* LiYBi2 (P4/nmm): DFT (r2SCAN) density 8.08 g/cm³, energy above competing phases 49 meV/atom, cohesive energy 3.30 eV/atom, states at Fermi level 0.31 per eV per atom
* HfBe2 (Fd-3m): DFT (r2SCAN) density 8.45 g/cm³, energy above competing phases 98 meV/atom, cohesive energy 4.76 eV/atom, states at Fermi level 0.42 per eV per atom [lab value: HfBe2 (P6/mmm): density 8.322 g/cm³ (X-ray density)]
* Sb8Te3 (R-3m): r²SCAN+rVV10 density 6.48 g/cm³, energy above competing phases 4 meV/atom, cohesive energy 2.77 eV/atom, states at Fermi level 0.06 per eV per atom
* Pr2Co2Al (C2/c): DFT-PBE density 6.95 g/cm³, energy above competing phases 50 meV/atom, states at Fermi level 0.87 per eV per atom
* LiMgCuBe3 (R3m): DFT (r2SCAN) density 2.93 g/cm³, energy above competing phases 82 meV/atom, cohesive energy 3.11 eV/atom, states at Fermi level 0.26 per eV per atom
* Y2MnFeO6 (P21/c): r²SCAN+U density 5.65 g/cm³, energy above competing phases 17 meV/atom
* TlMgI3 (Pm-3m): DFT (r2SCAN) density 5.28 g/cm³, energy above competing phases 111 meV/atom, cohesive energy 2.44 eV/atom
* Co3SnN (Pm-3m): DFT (r2SCAN) density 9.03 g/cm³, energy above competing phases 115 meV/atom, cohesive energy 4.33 eV/atom, states at Fermi level 0.56 per eV per atom
* MgZrRu6B (F-43m): DFT (r2SCAN) density 9.57 g/cm³, cohesive energy 5.81 eV/atom, states at Fermi level 1.10 per eV per atom
* PtTe2 (P-3m1): vdW-DF-cx density 10.18 g/cm³, states at Fermi level 0.46 per eV per atom [lab value: density 10.16 g/cm³ (moncheite)]
* CaCoRh2Si2 (Cmmm): DFT (r2SCAN) density 6.59 g/cm³, cohesive energy 5.28 eV/atom, states at Fermi level 0.41 per eV per atom
* UTa5Si3 (C222): DFT-PBE density 13.39 g/cm³, energy above competing phases 56 meV/atom, cohesive energy 7.23 eV/atom, states at Fermi level 0.86 per eV per atom
* ScHf2Nb2N4 (R-3m): DFT (r2SCAN) density 9.71 g/cm³, cohesive energy 7.08 eV/atom, states at Fermi level 0.39 per eV per atom
* YHf2NbO8 (Cm): DFT (r2SCAN) density 7.86 g/cm³, cohesive energy 7.42 eV/atom
* rock-salt cobaltous oxide: r²SCAN+U+rVV10 density 6.50 g/cm³, energy above competing phases -84 meV/atom [lab value: density 6470 kg/m³ (cubic, 298 K)]
* Zr2Mo3B14 (P-6m2): DFT (r2SCAN) density 6.03 g/cm³, energy above competing phases 51 meV/atom, cohesive energy 6.55 eV/atom, states at Fermi level 0.20 per eV per atom
* Li2Ba3CuAs3 (P3m1): DFT (r2SCAN) density 4.99 g/cm³, energy above competing phases 23 meV/atom, cohesive energy 3.49 eV/atom
* Ti2In5C (P-3m1): DFT (r2SCAN) density 6.99 g/cm³, cohesive energy 3.97 eV/atom, states at Fermi level 0.39 per eV per atom
* K3Lu(PO4)2 (potassium lutetium double phosphate) (P-3m1): DFT (r2SCAN) density 3.91 g/cm³, energy above competing phases 8 meV/atom, cohesive energy 5.40 eV/atom
* Sr2ScRuO6 (P21/c): DFT (r2SCAN) density 5.47 g/cm³, energy above competing phases -70 meV/atom, cohesive energy 5.86 eV/atom
* LuSc3S6 (C2/m): DFT (r2SCAN) density 3.81 g/cm³, energy above competing phases 13 meV/atom, cohesive energy 5.63 eV/atom
* Heusler Pd2TiSn: DFT (r2SCAN) density 9.53 g/cm³, energy above competing phases 25 meV/atom, cohesive energy 4.64 eV/atom, states at Fermi level 0.57 per eV per atom
* BaAl2Sb2O7 (R32): DFT (r2SCAN) density 4.39 g/cm³, energy above competing phases 1 meV/atom, cohesive energy 5.40 eV/atom
* Fe3AsO6 (P1): DFT (r2SCAN) density 5.59 g/cm³, energy above competing phases 150 meV/atom, cohesive energy 4.82 eV/atom
* Pt7AuO16 (C2/m): hybrid DFT (HSE06) density 11.79 g/cm³
* Rb2CoI4 (P21/m): r²SCAN+U+rVV10 density 4.15 g/cm³, energy above competing phases -32 meV/atom [lab value: density 4.02 g/cm³ (Sr2GeS4 type, single crystal, measured density)]
* Li2Fe3O5 (P1): r²SCAN+U density 4.65 g/cm³, energy above competing phases 22 meV/atom
* Ta5WSe3 (Pmmn): r²SCAN+rVV10 density 13.06 g/cm³, energy above competing phases 57 meV/atom, cohesive energy 6.95 eV/atom, states at Fermi level 0.74 per eV per atom
* BaHgO2 (P63/mmc): r²SCAN+rVV10 density 6.57 g/cm³, energy above competing phases -127 meV/atom, cohesive energy 3.96 eV/atom
* TiPtAl (P63/mmc): DFT (r2SCAN) density 9.81 g/cm³, energy above competing phases 15 meV/atom, cohesive energy 5.62 eV/atom, states at Fermi level 0.62 per eV per atom
* Li6SmOs (P4/nmm): DFT (r2SCAN) density 3.74 g/cm³, energy above competing phases 107 meV/atom, states at Fermi level 0.56 per eV per atom
* KAlSi2S6 (P1): r²SCAN+rVV10 density 2.32 g/cm³, energy above competing phases -31 meV/atom, cohesive energy 4.37 eV/atom